First-principles data

Task: estimate the r2SCAN result for BaPtTeO6 (space group P312).
Answer: cell volume V 139.5 Å³, number of atoms in the cell 9 and volume per atom 15.50 Å³

Task: estimate the SevenNet-l3i5 (machine-learned potential) result for V2TaNbO8 (space group C222).
Answer: volume of the unit cell (24 atoms) 308.0 Å³

Task: estimate the PET-OMat-S (machine-learned potential) result for orthorhombic WGa₂B₂ (space group Imm2).
Answer: cell volume V (10 atoms) 127.4 Å³

Task: estimate the r2SCAN result for cubic ErAuAg₄ (space group F-43m) (remark: not the ground state).
Answer: volume of the unit cell (24 atoms) 461.9 Å³

Task: estimate the SevenNet-l3i5 (machine-learned potential) result for hexagonal Cr₂N.
Answer: unit-cell volume (9 atoms) 88.16 Å³

Task: estimate the AM05 result for RhPdO₂ delafossite.
Answer: unit cell volume (hexagonal axes, 12 atoms) 141.5 Å³

Q: What does r²SCAN+rVV10 give for Ni5Rh6 (space group P-1)?
A: The unit-cell volume (Z = 1) is 136.4 Å³.

Task: estimate the PET-MAD-S 1.6 (machine-learned potential) result for rhombohedral ordered KHf₀.₂₅Ti₀.₇₅S₂ (space group R-3m).
Answer: unit cell volume (hexagonal axes) 1003 Å³ and number of atoms in the cell 48

Q: What does r2SCAN give for tetragonal NbTi₂AlB (space group P4/mmm)?
A: The cell volume is 78.55 Å³, the number of atoms in the cell is 5 and the volume per atom is 15.71 Å³.

Q: What does r2SCAN give for Zr3PdNi3As4 (space group Pm)?
A: The unit cell volume (11 atoms) is 182.7 Å³.

Q: What does PBE give for B2 RhAl?
A: The conventional cell volume (2 atoms) is 27.29 Å³ and the volume per atom is 13.65 Å³.

Task: estimate the BLYP result for monoclinic HfSiO₄ (space group P2).
Answer: unit cell volume 347.9 Å³ and number of formula units Z 3

Q: What does EAM (force field) give for hexagonal NiCu (space group P6₃/mmc)?
A: The cell volume V is 45.78 Å³, the number of formula units Z is 2 and the volume per atom is 11.45 Å³.

Q: What does MACE-MPA-0 (machine-learned potential) give for Sr3NiNb2O9 (space group P-3m1)?
A: The volume of the unit cell (15 atoms) is 198.8 Å³ and the volume per atom is 13.25 Å³.

Task: estimate the r2SCAN result for hexagonal TiMo₂N₃ (space group P-6m2).
Answer: volume of the unit cell (Z = 2) 118.4 Å³

Task: estimate the PBEsol result for monoclinic SrPtSbAs (space group Pm).
Answer: volume of the conventional unit cell (8 atoms) 192.1 Å³

Q: What does r2SCAN give for monoclinic La₂TiN₃ (space group C2/c)?
A: The unit cell volume (Z = 8) is 770.9 Å³ and the volume per atom is 16.06 Å³.

Q: What does r²SCAN+U give for tetragonal Tl₃Cu₂F₇ (space group I4/mmm)?
A: The volume of the unit cell is 376.8 Å³ and the number of atoms in the cell is 24.

Task: estimate the r2SCAN result for orthorhombic GdGa (space group Cmcm).
Answer: conventional cell volume (Z = 4) 195.4 Å³

Q: What does r²SCAN+rVV10 give for tetragonal Hf(BH₄)₂F₂ (space group I-4)?
A: The volume of the conventional unit cell is 276.1 Å³ and the number of formula units Z is 2.

Task: estimate the r²SCAN+D4 result for monoclinic C₁₈H₁₄N₂S₄ (space group P2₁/c).
Answer: volume of the unit cell (Z = 2) 840.4 Å³

Task: estimate the HSE06 result for orthorhombic Ge₃ReO₈ (space group Pmn2₁).
Answer: unit cell volume 233.5 Å³ and number of formula units Z 2

Q: What does r²SCAN+rVV10 give for monoclinic BiGa₃O₆ (space group C2/c)?
A: The volume of the conventional unit cell is 478.0 Å³, the number of formula units Z is 4 and the volume per atom is 11.95 Å³.

Task: estimate the BEEF-vdW result for Ti2OF5 (space group Imm2).
Answer: unit cell volume 240.3 Å³, number of atoms in the cell 16 and volume per atom 15.02 Å³

Q: What does rVV10 give for triclinic C₁₀H₇Cl₂NO₃S (space group P-1)?
A: The unit-cell volume is 570.1 Å³ and the number of atoms in the cell is 48.

Task: estimate the HSE03 result for Pd2Cd3 (space group P-3m1).
Answer: unit cell volume (Z = 1) 100.2 Å³

Q: What does r²SCAN+rVV10 give for monoclinic La₈P₄Se₃ (space group C2/m)?
A: The unit cell volume (Z = 2) is 880.8 Å³ and the volume per atom is 29.36 Å³.

Q: What does PET-OMat-S (machine-learned potential) give for rhombohedral BiTe₃ (space group R3m)?
A: The unit cell volume (hexagonal axes) is 398.1 Å³ and the number of formula units Z is 3.

Task: estimate the r²SCAN+rVV10 result for hexagonal NbTe₂ (space group P6₃/mmc).
Answer: cell volume (12 atoms) 326.9 Å³

Q: What does r2SCAN give for tetragonal NaZnP (space group P4/nmm)?
A: The unit cell volume is 111.5 Å³, the number of formula units Z is 2 and the volume per atom is 18.58 Å³.

Q: What does LAK give for Al2AsP (space group P-4m2)?
A: The unit-cell volume (4 atoms) is 88.41 Å³ and the volume per atom is 22.10 Å³.

Task: estimate the PBEsol result for PbSnNCl (space group R3m).
Answer: conventional cell volume (hexagonal axes, 12 atoms) 251.4 Å³ and volume per atom 20.95 Å³